First-principles data

At the r2SCAN meta-GGA level, Ge4 Hf4 Sc1 Ta1 in P4/m shows a net magnetic moment of 0.73 μB per formula unit.
At the r2SCAN meta-GGA level, Co4 Mn3 Sb4 Sc1 in P4̄3m shows a total spin moment of 8.25 μB/formula unit.
At the GGA-PBE level, Al1 Ca9 in Cmcm shows a net moment per formula unit of 0.00 μB.
According to HISS, Ir3 Mn1 in Cmcm has a magnetic moment of 0.00 μB/formula unit.
According to r2SCAN meta-GGA, MoCo3 in Pm-3m (remark: another spin order may be lower) has a net magnetic moment per f.u. of 1.13 μB.
At the GGA-PBEsol level, Hf1 N2 Ti1 in P6̄m2 (remark: another spin order may be lower) shows a magnetic moment of 0.67 μB/formula unit.
According to r2SCAN+rVV10, Al1 Ba1 Be1 I7 in P1 has a total spin moment per formula unit of 0.00 μB.
At the HSE03 level, Al2 Fe3 Sn1 in P4/mmm (remark: another spin order may be lower) shows a magnetic moment of 7.87 μB per formula unit.
According to r2SCAN meta-GGA, As49 La4 Rh3 Ru12 in R3̄ has a net moment per formula unit of 0.00 μB.
According to r2SCAN meta-GGA, Ca1 Cu1 Sb1 in P6₃/mmc has a net moment of 0.00 μB/formula unit.
According to r2SCAN meta-GGA, Mg1 O5 Zn4 in P3m1 has a total magnetic moment of 0.00 μB per formula unit.
According to r2SCAN meta-GGA, Fe1 Mo1 Rh6 in P4/mmm has a magnetic moment of 0.00 μB per formula unit.
According to r2SCAN meta-GGA, ZrAg2Cd in Fm-3m has a total spin moment per formula unit of 0.00 μB.
At the r2SCAN meta-GGA level, Ag2 As1 Hg1 P1 in Cmc2₁ shows a total spin moment per formula unit of 0.00 μB.
According to r2SCAN-L, CrPd6Au2 in C2/m (remark: another spin order may be lower) has a net magnetic moment of 3.51 μB/formula unit.
According to r2SCAN+rVV10, K1 O2 Ta1 in R3̄m has a magnetic moment of 0.00 μB per formula unit.